Computed values

We ran DFT-r2SCAN on Mg2Ge3O8 [C2/m, monoclinic] and found that its volume is 10 Å³/atom.

When Ag2CdZrSe2Te2 [Fmm2, orthorhombic] is calculated with DFT-r2SCAN, the volume is 31 Å³/atom.

When CdSb2S4 [R-3m, rhombohedral] is calculated with rev-vdW-DF2, the volume is 23 Å³/atom.

We ran r2SCAN+rVV10 on AgGe2TeSe2 [Cmc21] and found that its volume is 26 Å³/atom.